DFT results

## Ra2MgReO6 (space group Fm-3m)
HSE06 results
calculated band gap: 1.21 eV

## RhNiP (100) surface (space group P4/nmm), 5.2 Å film
LDA results
remark: doubtful: so small a gap may close between the k-points
calculated band gap: 0.04 eV

## zinc blende magnesium monosulfide, on the r2SCAN structure
G0W0 from r2SCAN results
calculated band gap: 5.55 eV

## K2BC3N3 (010) surface (space group Fdd2), 6.6 Å film
r²SCAN results
calculated band gap: 2.77 eV

## BaTl2Se2O8 (space group R-3m), +1.8% shear strain between [0001] and [11-20]
DD-r2SCANH results
calculated band gap: 6.89 eV

## Ca2P2Se6 (space group P21/c)
HSE06 results
calculated band gap: 3.19 eV

## TaInS2 (space group P-6m2), +2.4% uniaxial strain along [0001], other dimensions held
r²SCAN results
calculated band gap: 0.00 eV

## LiAlZr2O6 (space group Pmm2)
revTPSS results
calculated band gap: 2.27 eV

## Cd3SSe2 (space group I-4m2)
r2SCAN0 results
calculated band gap: 2.51 eV

## EuThTe6 (space group Amm2)
HSE06 results
calculated band gap: 0.00 eV

## TlSb3F18 (space group P-3)
r2SCAN+rVV10 results
calculated band gap: 3.47 eV

## KLiCdSe2 (space group P3m1), on the lattice of KLiCdS2
r²SCAN results
calculated band gap: 1.93 eV

## CaZnAsCl (space group R-3m)
HSE06 results
calculated band gap: 1.78 eV

## Hg2Al3 (space group P-3m1)
WC results
calculated band gap: 0.00 eV

## ordered Rb1.5Na0.5PuSe3 (space group C2/m)
HSE06 results
calculated band gap: 1.49 eV

## K2SrBe2F8 (space group R-3m)
HSE06 results
calculated band gap: 9.69 eV